Simulation summary

r2SCAN+rVV10 run on α-sodium disulfide finished: cell volume V (Z = 3) = 261.1 Å³, volume per atom = 21.76 Å³
DFT (PBEsol) run on CrNb3Se6 (space group P6_322, no. 182) finished: cell volume V = 383.5 Å³, number of atoms in the cell = 20
DFT (PBE) run on L21 Co2SiV finished: cell volume V = 182.3 Å³, number of atoms in the cell = 16
PET-OMAD-S (machine-learned potential) run on AlGa2PSb2 (space group Imm2, no. 44) finished: cell volume V = 307.0 Å³, number of formula units Z = 2
vdW-DF-cx run on BPd3 (space group P6_322, no. 182) finished: cell volume V = 104.7 Å³, number of formula units Z = 2, volume per atom = 13.09 Å³
r2SCAN meta-GGA run on CuFSSr (space group P4/nmm, no. 129) finished: cell volume V (Z = 2) = 134.2 Å³, volume per atom = 16.77 Å³
HSEsol run on Be4MgN4Zn (space group P2/m, no. 10) finished: cell volume V = 74.50 Å³, number of formula units Z = 1
HSE06 hybrid DFT run on Cd4SSe3 (space group Pmm2, no. 25) finished: cell volume V = 224.6 Å³, number of formula units Z = 1
PET-OMAD-S (machine-learned potential) run on Ga3Ge2Y3Zn (space group P-62m, no. 189) finished: cell volume V (Z = 1) = 175.9 Å³
r2SCAN meta-GGA run on HfGeSi2O8 (space group Pm) finished: cell volume V (12 atoms) = 111.5 Å³
LDA+U run on hexagonal delafossite copper scandium oxide finished: cell volume V (8 atoms) = 97.04 Å³
rev-vdW-DF2 run on hafnium tritelluride (HfTe3) (space group P2_1/m, no. 11) finished: cell volume V = 230.2 Å³, number of formula units Z = 2, volume per atom = 28.78 Å³
DFT (PBE) run on C3Ge2Si5 (space group R3m, no. 160) finished: cell volume V (hexagonal axes, Z = 3) = 415.3 Å³
HSE06+D3(BJ) run on Hf2Se4TaTe2 (space group C2/m, no. 12) finished: cell volume V = 432.9 Å³, number of atoms in the cell = 18
r2SCAN+D4 run on K3SmAs2S8 (space group C2/c) finished: cell volume V (56 atoms) = 1532 Å³
r2SCAN meta-GGA run on BaMgO2 (space group P4/nmm, no. 129) finished: cell volume V = 120.4 Å³, number of formula units Z = 2, volume per atom = 15.05 Å³
r2SCAN+rVV10 run on Br2Cl2Rb6Se (space group C2/m, no. 12) finished: cell volume V (Z = 2) = 941.4 Å³, volume per atom = 42.79 Å³
HSEsol+SOC run on BeMg2Se3 (space group Cc, no. 9) finished: cell volume V (24 atoms) = 538.5 Å³, volume per atom = 22.44 Å³
DFT (PBEsol) run on Lu12AsPS8 (space group Amm2) finished: cell volume V = 867.4 Å³, number of atoms in the cell = 44, volume per atom = 19.71 Å³
r2SCAN meta-GGA run on Al2MgSc (space group Fm-3m, no. 225) finished: cell volume V (16 atoms) = 300.6 Å³
PET-OMat-S (machine-learned potential) run on BCPt4 (space group I4/mmm, no. 139) finished: cell volume V = 157.3 Å³, number of formula units Z = 2
r2SCAN meta-GGA run on Ba2CuP2Pd (space group P-6m2, no. 187) finished: cell volume V (Z = 1) = 143.5 Å³
r2SCAN+rVV10 run on Al2Ga7Li2NaTi8 (space group P4/nmm, no. 129) finished: cell volume V = 678.0 Å³, number of atoms in the cell = 40, volume per atom = 16.95 Å³
GFN1-xTB (tight binding) run on Al6PAs5 (space group P-4m2) finished: cell volume V (12 atoms) = 259.2 Å³